LaNb$_2$O$_6$ (lanthanum niobium oxide) [Pmma, no. 51] by DFT (r2SCAN) => cell volume (18 atoms) 249.3 Å³
Sn$_3$GeRuP$_4$ [P1, no. 1] by PET-MAD-S 1.6 (machine-learned potential) => cell volume (Z = 1) 190.0 Å³
cubic LaFeO3 [Pm-3m] by r2SCAN+rVV10 => cell volume (Z = 1) 58.09 Å³, volume per atom 11.62 Å³
TiNbGa intermetallic [P6$_3$/mmc, no. 194] by DFT (r2SCAN) => cell volume (Z = 2) 97.50 Å³, volume per atom 16.25 Å³